| Compound | Space group | Theory | Result |
|---|---|---|---|
| Sr3Ga4O9 | P-1 | r²SCAN | O rms displacement from equilibrium along a, ⟨u_a²⟩^(1/2), at 298 K 0.110 Å; rms displacement of O along the b axis at 298 K 0.101 Å; u_rms of O along c at 298 K 0.102 Å |
| LiBa2ReN4 | P21/m, monoclinic | r²SCAN | Re rms displacement from equilibrium along a, ⟨u_a²⟩^(1/2), at 298 K 0.072 Å; rms displacement of Re along the b axis at 298 K 0.065 Å; u_rms of Re along c at 298 K 0.079 Å; N rms displacement from equilibrium along a, ⟨u_a²⟩^(1/2), at 298 K 0.102 Å; rms displacement of N along the b axis at 298 K 0.102 Å; u_rms of N along c at 298 K 0.104 Å |
| ramsdellite-type titanium(IV) oxide | - | r²SCAN | Ti rms displacement from equilibrium along a, ⟨u_a²⟩^(1/2), at 298 K 0.078 Å; rms displacement of Ti along the b axis at 298 K 0.067 Å; u_rms of Ti along c at 298 K 0.084 Å; O rms displacement from equilibrium along a, ⟨u_a²⟩^(1/2), at 298 K 0.077 Å; rms displacement of O along the b axis at 298 K 0.068 Å; u_rms of O along c at 298 K 0.082 Å |
| ScPtAl | Pnma, orthorhombic | r²SCAN | Al rms displacement from equilibrium along a, ⟨u_a²⟩^(1/2), at 298 K 0.094 Å; rms displacement of Al along the b axis at 298 K 0.079 Å; u_rms of Al along c at 298 K 0.080 Å |
| Mg2HfZrN4 | P2/m, monoclinic | r²SCAN | Zr rms displacement from equilibrium along a, ⟨u_a²⟩^(1/2), at 298 K 0.062 Å; rms displacement of Zr along the b axis at 298 K 0.052 Å; u_rms of Zr along c at 298 K 0.052 Å; N rms displacement from equilibrium along a, ⟨u_a²⟩^(1/2), at 298 K 0.062 Å; rms displacement of N along the b axis at 298 K 0.061 Å; u_rms of N along c at 298 K 0.061 Å |
| Ba3MgSi2O8 | P-3, trigonal | r²SCAN | u_rms of Ba along c at 298 K 0.084 Å; Ba RMS displacement ⊥ c at 298 K 0.095 Å; u_rms of Mg along c at 298 K 0.084 Å; Mg RMS displacement ⊥ c at 298 K 0.077 Å; u_rms of Si along c at 298 K 0.067 Å; Si RMS displacement ⊥ c at 298 K 0.069 Å |
| gamma-pearl ash | - | r²SCAN | K rms displacement from equilibrium along a, ⟨u_a²⟩^(1/2), at 298 K 0.128 Å; rms displacement of K along the b axis at 298 K 0.137 Å; u_rms of K along c at 298 K 0.159 Å; C rms displacement from equilibrium along a, ⟨u_a²⟩^(1/2), at 298 K 0.104 Å; rms displacement of C along the b axis at 298 K 0.112 Å; u_rms of C along c at 298 K 0.123 Å |
| LiCrSnS4 | Imma, orthorhombic | r²SCAN | Li rms displacement from equilibrium along a, ⟨u_a²⟩^(1/2), at 298 K 0.126 Å; rms displacement of Li along the b axis at 298 K 0.121 Å; u_rms of Li along c at 298 K 0.122 Å; Cr rms displacement from equilibrium along a, ⟨u_a²⟩^(1/2), at 298 K 0.078 Å; rms displacement of Cr along the b axis at 298 K 0.082 Å; u_rms of Cr along c at 298 K 0.080 Å |
| MnFeSbO6 | P42nm, tetragonal | r2SCAN+U | u_rms of Mn along c at 298 K 0.048 Å; Mn RMS displacement ⊥ c at 298 K 0.052 Å; u_rms of Fe along c at 298 K 0.053 Å; Fe RMS displacement ⊥ c at 298 K 0.064 Å; u_rms of Sb along c at 298 K 0.046 Å; Sb RMS displacement ⊥ c at 298 K 0.051 Å |
| Sr(H2PO2)2 | C2/c | r2SCAN+rVV10 | P rms displacement from equilibrium along a, ⟨u_a²⟩^(1/2), at 298 K 0.133 Å; rms displacement of P along the b axis at 298 K 0.116 Å; u_rms of P along c at 298 K 0.117 Å; O rms displacement from equilibrium along a, ⟨u_a²⟩^(1/2), at 298 K 0.166 Å; rms displacement of O along the b axis at 298 K 0.120 Å; u_rms of O along c at 298 K 0.120 Å |
| EuGe3 | P63/mmc, hexagonal | r²SCAN | u_rms of Eu along c at 298 K 0.151 Å; Eu RMS displacement ⊥ c at 298 K 0.096 Å; u_rms of Ge along c at 298 K 0.118 Å; Ge RMS displacement ⊥ c at 298 K 0.101 Å |
| SrCaYRuO6 | Pc, monoclinic | r²SCAN | Y rms displacement from equilibrium along a, ⟨u_a²⟩^(1/2), at 298 K 0.065 Å; rms displacement of Y along the b axis at 298 K 0.063 Å; u_rms of Y along c at 298 K 0.066 Å; Ru rms displacement from equilibrium along a, ⟨u_a²⟩^(1/2), at 298 K 0.054 Å; rms displacement of Ru along the b axis at 298 K 0.053 Å; u_rms of Ru along c at 298 K 0.055 Å |